Calculated properties

| compound | symmetry | method | result |
|---|---|---|---|
| Ge5STe4 | Cm | r²SCAN | conventional cell volume 533.0 Å³; number of formula units Z 2 |
| rhombohedral KNbO3 | R3m | r²SCAN+rVV10 | conventional cell volume (hexagonal axes) 193.0 Å³; number of formula units Z 3 |
| Heusler Ru2HfSn | Fm-3m | PET-MAD (a learned potential that was trained on r²SCAN), at its own relaxed structure and not DFT's | conventional cell volume 260.6 Å³; number of atoms in the cell 16 |
| NbAl3 | Pm-3m | r²SCAN | conventional cell volume (Z = 1) 62.72 Å³ |